Within r2SCAN+rVV10, tetragonal Y5BTe4 (#87) is found to have a unit cell volume (Z = 2) of 545.4 Å³. Within PBEsol, orthorhombic CrNO4 (#63) is found to have a unit cell volume (24 atoms) of 346.3 Å³ and a volume per atom of 14.43 Å³. tetragonal Ba4HfZrPb2O12 (#123) was studied in SevenNet-0 (machine-learned potential), where its volume of the conventional unit cell equals 314.9 Å³ and its number of formula units Z equals 1. hcp Cd was studied in BLYP, where its unit-cell volume equals 49.79 Å³ and its number of atoms in the cell equals 2. Within r²SCAN, cubic Ti6SnBi (#200) is found to have a unit cell volume of 148.2 Å³ and a number of formula units Z of 1. monoclinic NaLi4InO4 (#12) was studied in r2SCAN+rVV10, where its unit cell volume (Z = 2) equals 190.4 Å³. Within optPBE-vdW, monoclinic Ba3Mg2CdO6 (#5) is found to have a unit-cell volume (24 atoms) of 437.2 Å³ and a volume per atom of 18.22 Å³. Within LDA, hexagonal ordered W0.5Mo0.5Te2 (#187) is found to have a cell volume V of 143.0 Å³ and a number of atoms in the cell of 6. Within LDA, rhombohedral ordered Bi2Se0.5Te2.5 (#166) is found to have a unit cell volume (hexagonal axes) of 964.2 Å³ and a number of atoms in the cell of 30. Within PBEsol, rhombohedral GaLu3O6 (#146) is found to have a unit-cell volume (hexagonal axes) of 365.4 Å³, a number of formula units Z of 3 and a volume per atom of 12.18 Å³. orthorhombic Bi16Mg7InO48 (#69) was studied in r2SCANh, where its unit cell volume equals 3660 Å³ and its number of atoms in the cell equals 288. tetragonal TiCu3Zn4 (#123) was studied in PBEsol, where its cell volume (8 atoms) equals 104.2 Å³ and its volume per atom equals 13.02 Å³. Within PET-OMat-S (machine-learned potential), trigonal GaAl2P3 (#156) is found to have a unit cell volume of 125.3 Å³ and a number of formula units Z of 1. Within r²SCAN, cubic ScNi4Tl (#216) is found to have a cell volume (24 atoms) of 323.8 Å³. tetragonal Ba2LiCu (#123) was studied in PET-MAD-S 1.6 (machine-learned potential), where its unit cell volume (Z = 1) equals 138.9 Å³. orthorhombic BeSiS3 (#20) was studied in r²SCAN, where its unit cell volume (20 atoms) equals 364.2 Å³. rock salt TiN (#225) was studied in PBEsol, where its volume of the conventional unit cell equals 74.32 Å³, its number of formula units Z equals 4 and its volume per atom equals 9.290 Å³. orthorhombic Ba3MgMn6Cu2As6Te2 (#44) was studied in r²SCAN, where its volume of the unit cell (Z = 2) equals 945.6 Å³ and its volume per atom equals 23.64 Å³. Within SevenNet-l3i5 (machine-learned potential), tetragonal Pb3Si2C (#119) is found to have a unit cell volume of 327.1 Å³, a number of atoms in the cell of 12 and a volume per atom of 27.26 Å³. trigonal Pt2AgGa2 (#164) was studied in PET-OMat-S (machine-learned potential), where its cell volume V (5 atoms) equals 88.87 Å³ and its volume per atom equals 17.77 Å³. Within rVV10, tetragonal Pb2ZnBr6 (#139) is found to have a cell volume (Z = 2) of 526.8 Å³ and a volume per atom of 29.27 Å³. Within r²SCAN, orthorhombic Ta5Ni (#65) is found to have a volume of the unit cell of 202.1 Å³, a number of atoms in the cell of 12 and a volume per atom of 16.84 Å³. CuAu-ordered CuInSe2 was studied in rMS-RPBEl, where its unit-cell volume equals 100.5 Å³ and its number of atoms in the cell equals 4. monoclinic ordered Mo0.5W0.5Pt2 (#12) was studied in r²SCAN, where its unit-cell volume (12 atoms) equals 182.2 Å³.